{"formula": "CaGaSn(0001) slab", "sg": "P63/mmc", "case": "a half-occupied layer of Ca termination above Sn", "xc": "r2SCAN", "tensile surface stress averaged over directions [N/m]": -0.4}